First-principles data

We ran r2SCAN meta-GGA on Ba2ZnTeO6 [R-3m] (remark: has imaginary modes) and found that its most imaginary phonon frequency is -36 cm-1, its highest phonon frequency is 752 cm-1 and its highest longitudinal phonon frequency at gamma is 752 cm-1.

When intermetallic NbNi9Al2 [P4/mmm, no. 123] is calculated with r2SCAN meta-GGA, the states at the Fermi level is 0.46 per eV per atom.

When VO2 [Fm-3m] (on the lattice of CrO2) is calculated with PBEsol+DMFT, the largest lasting moment of a d shell in the paramagnet is 1.004 μB and the largest instantaneous moment of a d shell is 1.552 μB.

We ran r²SCAN+rVV10 on the P63/mmc Dy(0001)/P-1 In4Sn3O12(01-1) interface and found that its shortest distance across is 2.13 Å and its interface dipole is -1.56 eV.

When Hf7TiO16 [P1] is calculated with r2SCAN meta-GGA (remark: signs depend on the cell's orientation), the Pockels coefficient (r32) is 8.83 pm/V, the Pockels coefficient (r31) is -5.72 pm/V, the Pockels coefficient (r62) is 5.01 pm/V, the Pockels coefficient (r21) is 3.81 pm/V, the Pockels coefficient (r11) is 3.21 pm/V and the Pockels coefficient (r61) is -2.57 pm/V.

We ran r2SCAN meta-GGA on intermetallic Y6CoZn5 [Immm, no. 71] and found that its field gradient Vzz (Co) is 0.40 ×10²¹ V/m², its field gradient's asymmetry (Co) is 0.97, its quadrupole coupling size (Co) is 4.05 MHz and its highest NQR line (Co) is 0.781 MHz.

We ran r2SCAN meta-GGA on intermetallic Eu2Au6Al3 [R-3c, no. 167] and found that its net magnetic moment is 1.3 μB/atom.

When intermetallic La3Ni4Zn2 [C2/m, no. 12] is calculated with r2SCAN meta-GGA, the nearest neighbours (Ni–Zn) is 2.44 Å and the nearest neighbours (La–Ni) is 2.75 Å.

When intermetallic NiPtCu12 [P-1, no. 2] is calculated with N12, the calculated band gap is 0.0 eV.

When La3InC [Pm-3m] is calculated with r2SCAN meta-GGA, the plasma frequency is 2.01 eV, the rms Fermi velocity is 2.89 ×10⁵ m/s and the resistivity times mean free path is 38.6 ×10⁻¹⁶ Ω m².

When conduction electrons in Li2B10H10 (lithium decahydro-closo-decaborate) [P6422, no. 181] is calculated with r²SCAN + SOC, the Seebeck coefficient at 900 K (doping 1e+18 per cm³) is -751 μV/K, the Seebeck coefficient at 900 K (doping 1e+19 per cm³) is -553 μV/K, the Seebeck coefficient at 900 K (doping 1e+20 per cm³) is -355 μV/K and the Seebeck coefficient at 900 K (doping 1e+21 per cm³) is -158 μV/K.

When CsP2S7V [C2, no. 5] is calculated with r2SCAN meta-GGA, the elastic constant (C46) is -0.7 GPa.

When Ga2Ir2MgMnTi2 [P-4m2, no. 115] is calculated with r2SCAN meta-GGA, the quadrupole coupling size (Ti) is 4.34 MHz, the highest NQR line (Ti) is 0.899 MHz and the field gradient's asymmetry (Mn) is 0.00.

We ran TASK on CsRbLi4BiSb [Pmm2] (remark: doubtful) and found that its hole mass (harmonic mean over directions) is 0.443 m_e.

When KNO2 (potassium nitrite) [P21/c, no. 14] is calculated with r2SCAN meta-GGA (remark: without LO-TO splitting), the highest zone-center phonon frequency is 1358 cm-1.

When intermetallic BaLaZn4 [Imm2, no. 44] is calculated with r2SCAN meta-GGA, the plasma frequency is 3.19 eV, the rms Fermi velocity is 3.66 ×10⁵ m/s, the resistivity times mean free path is 20.2 ×10⁻¹⁶ Ω m², the lowest plasma frequency is 2.80 eV, the highest plasma frequency is 3.64 eV and the resistivity times mean free path along best axis is 16.5 ×10⁻¹⁶ Ω m².

We ran r²SCAN + SOC on hole carriers in vacancy-ordered double perovskite rubidium hexabromopalladate (remark: The undoped crystal's own electrons and holes change the coefficient by 10 μV/K or more up to 10¹⁹ per cm³ at 600 K and up to 10²⁰ at 900 K, and the second set's often at heavier doping and lower temperature too. Those values, of which some even have their sign reversed, hang on the gap, and on giving electrons and holes the same relaxation time. r2SCAN usually makes a gap too narrow. HSE06 gives these bands a gap of 1.22 eV) and found that its Seebeck coefficient at 900 K (doping 1e+18 per cm³) is -168 μV/K, its Seebeck coefficient at 900 K (doping 1e+19 per cm³) is -30 μV/K, its Seebeck coefficient at 900 K (doping 1e+20 per cm³) is 345 μV/K and its Seebeck coefficient at 900 K (doping 1e+21 per cm³) is 188 μV/K.

When FeAsO4 (ferric arsenate) [P-1, no. 2] is calculated with r²SCAN+U, the mean Bader basin volume (Fe) is 8.8 Å³, the mean Bader basin volume (As) is 7.6 Å³ and the mean Bader basin volume (O) is 16.0 Å³.

When intermetallic Pd12In3Sn [P4/mmm, no. 123] is calculated with r2SCAN meta-GGA, the resistivity times mean free path along worst axis is 13.7 ×10⁻¹⁶ Ω m².

When intermetallic AmPd2Au3 [P6/mmm, no. 191] is calculated with r2SCAN meta-GGA, the nearest neighbours (Au–Au) is 2.74 Å, the nearest neighbours (Pd–Au) is 2.77 Å and the nearest neighbours (Am–Pd) is 3.17 Å.

When antisite As on the In sublattice (As_In) in indium aluminum arsenide (In2AlAs3) [I-4m2, no. 119] is calculated with r²SCAN+rVV10 with HSE06 band edges, the emission width at 300 K (electron capture at charge +1) is 0.24 eV.

We ran r2SCAN meta-GGA on FO2Sb [Cc, no. 9] (at 600 K) and found that its lattice thermal conductivity within one 100 nm grain (a) is 5.1 W/(m K), its lattice thermal conductivity within one 100 nm grain (b) is 3.7 W/(m K) and its lattice thermal conductivity within one 100 nm grain (c) is 4.3 W/(m K).

When strontium iron silicide (SrFe4Si6) [I-42m, no. 121] is calculated with r2SCAN meta-GGA, the field gradient Vzz (Sr) is 7.61 ×10²¹ V/m², the field gradient's asymmetry (Sr) is 0.12, the quadrupole coupling size (Sr) is 56.1 MHz, the highest NQR line (Sr) is 9.34 MHz, the field gradient Vzz (Fe) is -5.60 ×10²¹ V/m² and the field gradient's asymmetry (Fe) is 0.47.

When As4Ni3PdTi2Zr [Pm, no. 6] is calculated with r2SCAN meta-GGA, the formation energy is -0.8 eV/atom.

We ran HSE06 + SOC on the Zn0.6875Hg0.3125S/Ge0.96875Si0.03125 heterojunction, (110) orientation, at the in-plane lattice constant of Al0.9375Ga0.0625As and found that its hole barrier from the first layer into the second is -1.614 eV, its calculated first layer's gap is 1.883 eV and its calculated second layer's gap is 0.674 eV.

When intermetallic VFeCoGa [F-43m, no. 216] (-1.6% biaxial strain in the (001) plane) is calculated with r2SCAN meta-GGA, the density is 8.504 g/cm³, the mean distance to the nearest neighbour is 2.463 Å, the shortest distance from Ga to its first shell of neighbours is 2.463 Å, the longest distance from Ga to its first shell of neighbours is 2.463 Å and the strain normal to the (001) plane is 2.226 %.

We ran r²SCAN+rVV10 on rubidium platinum phosphide (Rb3PtP2) [C2/c, no. 15] and found that its interband ε2 (0.5 eV) is 0.85, its interband ε2 (0.75 eV) is 0.18, its interband ε2 (1 eV) is 0.52, its interband ε2 (1.25 eV) is 1.2, its interband ε2 (1.5 eV) is 3.6 and its interband ε2 (2 eV) is 4.9.

When Tb3Ni13B2 [P6/mmm] is calculated with r2SCAN meta-GGA, the absorption of a small sphere in water (400 to 700 nm) is 16 μm²/μm³ and the absorption of a small sphere in water (700 to 1350 nm) is 4.1 μm²/μm³.

We ran r²SCAN+rVV10 on ordered In0.8Ga0.2I [I4/m, no. 87] and found that its field gradient Vzz (In) is 0.68 ×10²¹ V/m², its field gradient's asymmetry (In) is 0.64, its quadrupole coupling size (In) is 12.7 MHz, its highest NQR line (In) is 2.05 MHz, its field gradient Vzz (Ga) is 1.75 ×10²¹ V/m² and its field gradient's asymmetry (Ga) is 0.00.

When intermetallic PtAg8 [I4/mmm, no. 139] is calculated with r2SCAN meta-GGA, the calculated band gap with spin-orbit coupling is 0.00 eV.

When Fe4H2K2Mn7O22 [C2/m, no. 12] is calculated with r²SCAN+U, the density is 4.57 g/cm³ and the energy above competing phases is 30 meV/atom.

We ran GGA-PBEsol on a (11-20) slab of intermetallic Au3Cu [R-3m, no. 166] (5.7 Å film) and found that its work function is 4.9 eV.